Computed values

diamond (C), doped with 10^17.3 cm⁻³ Be, grown at 850 °C | VASP (PBEsol with hybrid band edges) | supersaturation 3.43 eV
10^17.5 cm⁻³ Mg-doped CuAlO₂ from growth at 890 °C, Cu share 1 and anion share 1 | HSE06 defect energies with PBEsol corrections | supersaturation -0.414 eV
GaSe containing 10^17.7 Cd atoms/cm³, grown at 900 °C and anion richness 1 (0 = anion-poor, 1 = anion-rich) | HSE06 defect and phase energies in mass-action equilibrium | supersaturation 0.125 eV